{"compound": "orthorhombic Rb2BeGeSe4", "space_group": "Fddd", "method": "r²SCAN+rVV10", "V_zz at the Rb nucleus [×10²¹ V/m²]": 3.26, "Rb quadrupolar asymmetry parameter η_Q": 0.37, "Rb quadrupolar coupling constant C_Q (absolute value) [MHz]": 10.5, "Rb NQR frequency ν_NQR (highest line) [MHz]": 5.39, "V_zz at the Be nucleus [×10²¹ V/m²]": 0.048, "Be quadrupolar asymmetry parameter η_Q": 0.64}
{"compound": "tetragonal AgZn2GaO4", "space_group": "I-42m", "system": "at 300 K", "method": "r2SCAN", "percentage ratio of third-order to harmonic forces under classical thermal sampling": 21, "100 × τ_4ph⁻¹/τ_total⁻¹ for heat-carrying modes": 23, "percentage of κ_lat carried by phonon coherences": 6}
{"compound": "orthorhombic Sr2MgBiSb", "space_group": "Cmc21", "system": "strontium-on-magnesium antisite defect, in the growth that favours it most", "method": "r²SCAN+rVV10 with HSE06 band edges", "formation energy with the Fermi level at midgap [eV]": 0.83}
{"compound": "orthorhombic BaCeS3", "space_group": "Pnma", "method": "r²SCAN+rVV10", "energy above the convex hull [meV/atom]": 19, "cohesion energy [eV per atom]": 5.40, "volumetric mass density [g cm⁻³]": 4.39}
{"compound": "hexagonal Ti6MnSb2", "space_group": "P-62m", "method": "r2SCAN", "max. atomic-sphere spin moment m_s [Bohr magnetons]": 2.28}
{"compound": "rhombohedral Co2Pd3", "space_group": "R-3m", "method": "r2SCAN", "hyperbolic bandwidth [eV]": 0.00, "absorptive part ε_2 of the interband dielectric function averaged from 800 to 2500 nm": 54}
{"compound": "monoclinic Rb3SmP2S8", "space_group": "P21", "method": "r²SCAN+rVV10 and r²SCAN", "Fröhlich α (electrons)": 3.16, "electron polaron binding energy E_p [meV]": 69, "effective mass of the electron polaron [mₑ]": 1.7, "Fröhlich electron-phonon coupling parameter for holes": 4.68, "polaron binding energy E_p (holes) [meV]": 104, "averaged LO-phonon energy E_LO [meV]": 21}
{"compound": "monoclinic MnIn2AlSe6", "space_group": "C2/c", "method": "r²SCAN+rVV10", "Mn 3d orbital occupancy per atom": 5.3, "occupied Mn 3d band centre relative to E_F [eV]": -3.48, "In 5s orbital occupancy per atom": 1.0, "occupied In 5s band centre relative to E_F [eV]": -6.48, "In 5p orbital occupancy per atom": 1.6, "Al 3p orbital occupancy per atom": 1.8}
{"compound": "(101) orthorhombic DyPtSi surface", "space_group": "Pnma", "method": "r2SCAN", "E_surf [J m-2]": 1.27}
{"compound": "orthorhombic Rh5IrPt6", "space_group": "Immm", "method": "r2SCAN", "ΔE_f [eV per atom]": 0.00}
{"compound": "Sc2NiRh", "space_group": "P4/mmm", "method": "r2SCAN", "Ni quadrupolar coupling constant C_Q (absolute value) [MHz]": 0.262, "Ni NQR frequency ν_NQR (highest line) [MHz]": 0.131, "V_zz at the Rh nucleus [×10²¹ V/m²]": -2.07, "Rh quadrupolar asymmetry parameter η_Q": 0.00}
{"compound": "HfTaPt4", "space_group": "Amm2", "method": "r2SCAN", "total magnetic moment per atom [μB per atom]": 0.00}
{"compound": "amorphous gallium tin indium zinc oxide (Ga0.29Sn0.28In0.22Zn0.21O1.535)", "method": "r²SCAN+rVV10", "remark": "a learned potential made the glass", "gravimetric density [g cm⁻³]": 6.141, "elastic modulus [GPa]": 114.649, "avg. CN of cations": 5.094, "average bond length d_avg [angstrom]": 2.029, "ΔE_form [eV per atom]": -1.802}
{"compound": "rutile-type osmium dioxide", "method": "HSE06", "calculated band gap E_g [eV]": 0.00}
{"compound": "tetragonal Mn5Si2Al", "space_group": "I4/mmm", "method": "vdW-DF-cx", "total magnetic moment per atom [μB per atom]": 0.60}
{"compound": "Cu2BeSnSe4", "space_group": "I-4", "method": "HSE06+SOC", "intrinsic S_aa(600 K) [μV K⁻¹]": -604, "intrinsic S_aa(900 K) [μV K⁻¹]": -376, "Seebeck coefficient S_c of the undoped material at 600 K [μV K⁻¹]": -447, "Seebeck coefficient S_c of the undoped material at 900 K [μV K⁻¹]": -187}
{"compound": "orthorhombic Sr2Sc2Ag2Te3Se3", "space_group": "Amm2", "method": "r²SCAN+rVV10", "m_e* [mₑ]": 0.72}
{"compound": "tetragonal Y4Ni2Pd", "space_group": "I-42d", "method": "r2SCAN", "electronic DOS at the Fermi energy [per eV per atom]": 0.58}
{"compound": "monoclinic calcium gallate (CaGa2O4)", "space_group": "P21/c", "system": "silver replacing calcium", "method": "r²SCAN, against HSE06's band edges", "donor level below the CBM [eV]": 3.60, "acceptor CTL w.r.t. VBM [eV]": 2.37, "depth of the defect's deepest level from the nearer band edge [eV]": 2.37}
{"compound": "orthorhombic BaZnBi3", "space_group": "Pmn21", "method": "r²SCAN+rVV10", "hyperbolic bandwidth [eV]": 0.00, "absorptive part ε_2 of the interband dielectric function averaged from 800 to 2500 nm": 38}
{"compound": "cubic mercury indium sulfide (HgIn2S4)", "space_group": "Fd-3m", "method": "revPBE", "cell parameter a [angstrom]": 11.143, "observed": "a = 10.812 Å (spinel)"}
{"compound": "tetragonal Ca2CrF6", "space_group": "P42/mnm", "method": "HSE06", "magnitude of the largest Cr magnetic moment within atomic spheres [Bohr magnetons]": 3.19}
{"compound": "Ga5P3Se2S", "space_group": "Pmm2", "system": "at 600 K", "method": "r2SCAN", "single-grain lattice thermal conductivity κ_l (a axis, 100 nm grain) [W m-1 K-1]": 6.7, "intragranular κ_lat along the b axis (grain size 100 nm) [W m-1 K-1]": 2.9, "intragrain lattice thermal conductivity along c for a grain size of 100 nm [W m-1 K-1]": 3.5}
{"compound": "glassy Hf–La–Zr–O–N (18.6 at.% Hf, 14.5 at.% La, 4.1 at.% Zr, 54.7 at.% O and 8.2 at.% N)", "method": "r²SCAN+rVV10", "remark": "a learned potential made the glass", "mean Born charge of Hf [e]": 4.73, "mean Born charge of La [e]": 4.24, "mean Born charge of N [e]": -3.16, "mean Born charge of O [e]": -2.62, "mean Born charge of Zr [e]": 4.82}